formula	symmetry	functional	mean atomic volume [Å3/atom]
Ag$_{3}$Cl$_{2}$F	Cmc2$_{1}$	DFT-r2SCAN	19.6